Computed values

- PdCo₄Hf₅ in No. 123: r2SCAN meta-GGA shear modulus 67.7 GPa, Young's modulus 177 GPa, Poisson ratio 0.31, density 12.5 g/cm³, hydrostatic bulk modulus 151 GPa, universal anisotropy index 0.08
- La₃Ge₃Cl₂ in No. 12: r2SCAN+rVV10 shear modulus 36.3 GPa, Young's modulus 91.4 GPa, Poisson ratio 0.26, density 5.66 g/cm³, hydrostatic bulk modulus 63.3 GPa, universal anisotropy index 0.26
- AgCaSr₂Ba in No. 123: r2SCAN meta-GGA shear modulus 9.8 GPa, Young's modulus 24.6 GPa, Poisson ratio 0.26, density 3.17 g/cm³, hydrostatic bulk modulus 17.0 GPa, universal anisotropy index 0.17
- Ni₄LaSb₁₂ in No. 204: r2SCAN meta-GGA shear modulus 27.3 GPa, Young's modulus 73.4 GPa, Poisson ratio 0.35, density 7.62 g/cm³, hydrostatic bulk modulus 79.0 GPa, universal anisotropy index 0.39
- ZnZr₄O₂ in No. 63: r2SCAN meta-GGA shear modulus 79.3 GPa, Young's modulus 205 GPa, Poisson ratio 0.29, density 7.10 g/cm³, hydrostatic bulk modulus 161 GPa, universal anisotropy index 0.33
- SrBa₈B₆N₁₂ in No. 221: r2SCAN meta-GGA shear modulus 28.8 GPa, Young's modulus 75.6 GPa, Poisson ratio 0.31, density 4.65 g/cm³, hydrostatic bulk modulus 67.8 GPa, universal anisotropy index 0.54
- Sn₃AgTe₄ in No. 13: r2SCAN+rVV10 shear modulus 20.8 GPa, Young's modulus 55 GPa
- Al₂Y₄P in No. 12: r2SCAN meta-GGA shear modulus 27.5 GPa, Young's modulus 72.2 GPa, Poisson ratio 0.31, density 4.01 g/cm³, hydrostatic bulk modulus 62.3 GPa, universal anisotropy index 6.7